tetragonal Au2Zn2In (I4/mmm) / DFT (r2SCAN) / cell volume (10 atoms): 183.4 Å³